| compound | space group | method | result |
|---|---|---|---|
| ordered Ta1.5Nb0.5InC | P3m1 | r2SCAN | resistivity times mean free path along worst axis 26.3 ×10⁻¹⁶ Ω m² |
| Cu2Fe2Ca3As4 | P2/c | r2SCAN | mean Bader basin volume (Ca) 13.7 Å³; mean Bader basin volume (Fe) 14.4 Å³; mean Bader basin volume (Cu) 16.9 Å³; mean Bader basin volume (As) 28.6 Å³ |
| Pt5Fe4B | P1 | r2SCAN | largest atomic moment 3.30 μB; magnetisation 1.15 T; size of the spin polarisation at Fermi level 46 %; lead of parallel spins over the best other order 28.1 meV per magnetic atom |
| Ta2HfC3 | Immm | PBEsol | volume 11.3 Å³/atom |